Simulation summary

MgCr<sub>2</sub>O<sub>7</sub> (R-3, #148) by the Bethe-Salpeter equation (on r2SCAN's bands) → Bethe-Salpeter binding energy E<sub>b</sub> of the first singlet exciton 2.459 eV, energy offset ΔE of the lowest optically bright exciton from the lowest singlet state 464 meV, energy difference ΔE between the first non-dark singlet state and the lowest singlet state 0.000 meV, total oscillator strength of the lowest bright exciton 0.19 per nm³, oscillator strength f of the lowest-energy bright exciton, maximized over light polarization 0.3 per nm³, singlet–triplet energy gap ΔE<sub>ST</sub> 464.2 meV
MnSr2LiH6 (Fm-3m) by the Bethe-Salpeter equation (on r2SCAN's bands) → Bethe-Salpeter binding energy E<sub>b</sub> of the first singlet exciton 1.164 eV, energy difference ΔE between the first non-dark singlet state and the lowest singlet state 871 meV, singlet–triplet energy gap ΔE<sub>ST</sub> 439.7 meV
SnBr2 (Pnma) by the Bethe-Salpeter equation (on r2SCAN's bands) → Bethe-Salpeter binding energy E<sub>b</sub> of the first singlet exciton 0.289 eV, singlet–triplet energy gap ΔE<sub>ST</sub> 143.3 meV
PbFCl-type SrClF by the Bethe-Salpeter equation (on r2SCAN's bands) → Bethe-Salpeter binding energy E<sub>b</sub> of the first singlet exciton 0.913 eV, energy offset ΔE of the lowest optically bright exciton from the lowest singlet state 521 meV
SiB<sub>3</sub>N<sub>3</sub>H<sub>4</sub> (C2, #5) by the Bethe-Salpeter equation (on r2SCAN's bands) → Bethe-Salpeter binding energy E<sub>b</sub> of the first singlet exciton 1.143 eV, energy offset ΔE of the lowest optically bright exciton from the lowest singlet state 0.000 meV, energy difference ΔE between the first non-dark singlet state and the lowest singlet state 0.000 meV, total oscillator strength of the lowest bright exciton 6.05 per nm³, oscillator strength f of the lowest-energy bright exciton, maximized over light polarization 18.1 per nm³, singlet–triplet energy gap ΔE<sub>ST</sub> 105.2 meV
SeO<sub>2</sub> (P2<sub>1</sub>2<sub>1</sub>2<sub>1</sub>, #19) by the Bethe-Salpeter equation (on r2SCAN's bands) → Bethe-Salpeter binding energy E<sub>b</sub> of the first singlet exciton 1.233 eV, energy offset ΔE of the lowest optically bright exciton from the lowest singlet state 106 meV, energy difference ΔE between the first non-dark singlet state and the lowest singlet state 106 meV, total oscillator strength of the lowest bright exciton 2.58 per nm³, oscillator strength f of the lowest-energy bright exciton, maximized over light polarization 7.7 per nm³, singlet–triplet energy gap ΔE<sub>ST</sub> 492.2 meV
KSbS<sub>2</sub> (C2/c, #15) by the Bethe-Salpeter equation (on r2SCAN's bands) → Bethe-Salpeter binding energy E<sub>b</sub> of the first singlet exciton 0.319 eV, energy difference ΔE between the first non-dark singlet state and the lowest singlet state 143 meV
HgTaF<sub>6</sub> (C2/m, #12) by the Bethe-Salpeter equation (on r2SCAN's bands) → Bethe-Salpeter binding energy E<sub>b</sub> of the first singlet exciton 2.156 eV, energy offset ΔE of the lowest optically bright exciton from the lowest singlet state 0.000 meV, energy difference ΔE between the first non-dark singlet state and the lowest singlet state 0.000 meV, total oscillator strength of the lowest bright exciton 2.09 per nm³, oscillator strength f of the lowest-energy bright exciton, maximized over light polarization 6.3 per nm³, singlet–triplet energy gap ΔE<sub>ST</sub> 1356.9 meV
ferroelectric LiTaO3 (R3c), gap: G0W0 by the Bethe-Salpeter equation (on r2SCAN's bands) → Bethe-Salpeter binding energy E<sub>b</sub> of the first singlet exciton 0.712 eV, energy offset ΔE of the lowest optically bright exciton from the lowest singlet state 172 meV, energy difference ΔE between the first non-dark singlet state and the lowest singlet state 0.000 meV, total oscillator strength of the lowest bright exciton 1.52 per nm³, oscillator strength f of the lowest-energy bright exciton, maximized over light polarization 2.3 per nm³, singlet–triplet energy gap ΔE<sub>ST</sub> 173.7 meV
InSiH2Cl (P21/m) by the Bethe-Salpeter equation (on r2SCAN's bands) → Bethe-Salpeter binding energy E<sub>b</sub> of the first singlet exciton 0.408 eV, energy offset ΔE of the lowest optically bright exciton from the lowest singlet state 13 meV, total oscillator strength of the lowest bright exciton 1.25 per nm³, oscillator strength f of the lowest-energy bright exciton, maximized over light polarization 3.8 per nm³, singlet–triplet energy gap ΔE<sub>ST</sub> 295.1 meV